{"formula": "trigonal Ba3S5H4", "sg": "P-3m1", "xc": "r2SCAN+rVV10", "energy above the convex hull [meV/atom]": 83, "cohesion energy [eV per atom]": 3.89, "mass per unit volume [g/cm^3]": 3.04}